At the r²SCAN level, Zr8C2N3 in C2/m shows a ρλ product along the least favorable axis of 23.3 ×10⁻¹⁶ Ω m².

According to r²SCAN, monoclinic Y2Ni2Cu3 in C2/m has a ρλ product along the least favorable axis of 28.9 ×10⁻¹⁶ Ω m².

At the r²SCAN level, tetragonal Mn5Sn7 in I4mm shows a ρλ product along the least favorable axis of 29.2 ×10⁻¹⁶ Ω m² and a degree of spin polarization of the current of -9 %.

According to r²SCAN, monoclinic CaGaGe in C2/m has a ρλ product along the least favorable axis of 39.9 ×10⁻¹⁶ Ω m².